* CeIn2Bi (P4/mmm), (111) surface: DFT (r2SCAN) (remark: on (111), with the saddle 0.06 eV below the gas) DFT-r2SCAN reaction barrier for H2O dissociation starting from the free molecule and clean surface 0.00 eV